With DFT-HSE06, we obtain for C2H4Li2N2O6S (P21/c) a computed band gap Eg of 4.91 eV. Calculations on CdHgZn4Se6 (P3m1) with DFT-HSE06 yield a computed band gap Eg of 1.16 eV. Calculations on Sr2PdZn4Si3 (P-4m2, No. 115) with DFT-HSE06 yield a computed band gap Eg of 0.00 eV. Calculations on ordered TiBr1.5Cl1.5 (Pm, No. 6) with r2SCAN+U+rVV10 yield a computed band gap Eg of 1.59 eV. With DFT-HSE06, we obtain for KNaTa2O6 (Fm-3m, No. 225) a computed band gap Eg of 3.66 eV. Calculations on Cu2InGaS4 (I-4, No. 82) (under uniaxial strain of -0.75% in the [110] direction) with DD-RSH-CAM yield a computed band gap Eg of 2.24 eV. Calculations on VAgAu6 (P4/mmm, No. 123) with DFT-HSE06 yield a computed band gap Eg of 0.00 eV. With DFT-HSE06, we obtain for CsAsO3 (Pbcm, No. 57) a computed band gap Eg of 5.42 eV.